Simulation summary

monoclinic Nb4 Pt1 Ru5 [C2/m, No. 12]
functional: DFT (r2SCAN)
energy above the hull (EAH): 28 meV atom⁻¹
atomization energy per atom: 6.64 eV per atom
electronic DOS g(E$_F$): 0.58 per eV per atom
band value of the electronic specific heat coefficient: 13.6 mJ/(mol K²)
crystallographic density D$_x$: 11.47 g/cm3
SOC-corrected formation energy: -0.352 eV per atom

monoclinic Ir1 S4 Ti1 [P2/m, No. 10]
functional: r2SCAN+rVV10
energy above the hull (EAH): 117 meV atom⁻¹
atomization energy per atom: 5.04 eV per atom
electronic DOS g(E$_F$): 0.58 per eV per atom
band value of the electronic specific heat coefficient: 8.28 mJ/(mol K²)
crystallographic density D$_x$: 5.60 g/cm3
SOC-corrected formation energy: -0.911 eV per atom

monoclinic Al3 Ti6 Zn1 [P2$_1$/m, No. 11]
functional: DFT (r2SCAN)
energy above the hull (EAH): 28 meV atom⁻¹
atomization energy per atom: 4.36 eV per atom
electronic DOS g(E$_F$): 0.42 per eV per atom
band value of the electronic specific heat coefficient: 9.9 mJ/(mol K²)
crystallographic density D$_x$: 4.42 g/cm3

tetragonal Al12 Ca1 [I4/mmm, No. 139]
functional: DFT (r2SCAN)
energy above the hull (EAH): 40 meV atom⁻¹
atomization energy per atom: 3.52 eV per atom
electronic DOS g(E$_F$): 0.39 per eV per atom
band value of the electronic specific heat coefficient: 11.8 mJ/(mol K²)
crystallographic density D$_x$: 2.63 g/cm3

Ca2ZnAl7 [P4mm]
functional: DFT (r2SCAN)
energy above the hull (EAH): 0.0 meV atom⁻¹
atomization energy per atom: 3.35 eV per atom
electronic DOS g(E$_F$): 0.23 per eV per atom
band value of the electronic specific heat coefficient: 5.4 mJ/(mol K²)
crystallographic density D$_x$: 2.74 g/cm3

tetragonal Ba1 F1 P1 Ru1 [P4/nmm, No. 129]
functional: DFT (r2SCAN)
energy above the hull (EAH): 10 meV atom⁻¹
atomization energy per atom: 5.38 eV per atom
electronic DOS g(E$_F$): 0.18 per eV per atom
band value of the electronic specific heat coefficient: 1.72 mJ/(mol K²)
crystallographic density D$_x$: 6.13 g/cm3

tetragonal In2 Sr1 Zn2 [I4/mmm, No. 139]
functional: DFT (r2SCAN)
energy above the hull (EAH): 77 meV atom⁻¹
atomization energy per atom: 2.25 eV per atom
electronic DOS g(E$_F$): 0.34 per eV per atom
band value of the electronic specific heat coefficient: 4.05 mJ/(mol K²)
crystallographic density D$_x$: 6.14 g/cm3

tetragonal Fe1 Ge2 Mn1 Y1 [I$\bar{4}$m2, No. 119]
functional: DFT (r2SCAN)
energy above the hull (EAH): 9 meV atom⁻¹
atomization energy per atom: 4.48 eV per atom
electronic DOS g(E$_F$): 0.19 per eV per atom
band value of the electronic specific heat coefficient: 2.25 mJ/(mol K²)
crystallographic density D$_x$: 6.66 g/cm3

RhZnAl2 [I-4m2]
functional: DFT (r2SCAN)
energy above the hull (EAH): 86 meV atom⁻¹
atomization energy per atom: 4.10 eV per atom
electronic DOS g(E$_F$): 0.25 per eV per atom
band value of the electronic specific heat coefficient: 2.36 mJ/(mol K²)
crystallographic density D$_x$: 6.65 g/cm3

Sc3NiPt2 [P-3m1]
functional: DFT (r2SCAN)
energy above the hull (EAH): 5 meV atom⁻¹
atomization energy per atom: 5.72 eV per atom
electronic DOS g(E$_F$): 0.58 per eV per atom
band value of the electronic specific heat coefficient: 8.22 mJ/(mol K²)
crystallographic density D$_x$: 9.46 g/cm3
SOC-corrected formation energy: -1.025 eV per atom

triclinic Ni5 Pt2 V2 [P$\bar{1}$, No. 2]
functional: DFT (r2SCAN)
energy above the hull (EAH): 93 meV atom⁻¹
atomization energy per atom: 5.13 eV per atom
electronic DOS g(E$_F$): 0.89 per eV per atom
band value of the electronic specific heat coefficient: 18.90 mJ/(mol K²)
crystallographic density D$_x$: 12 g/cm3
SOC-corrected formation energy: -0.247 eV per atom

hexagonal As1 Mn1 Ru1 [P$\bar{6}$2m, No. 189]
functional: DFT (r2SCAN)
energy above the hull (EAH): 0.0 meV atom⁻¹
atomization energy per atom: 4.52 eV per atom
electronic DOS g(E$_F$): 0.20 per eV per atom
band value of the electronic specific heat coefficient: 1.41 mJ/(mol K²)
crystallographic density D$_x$: 8.66 g/cm3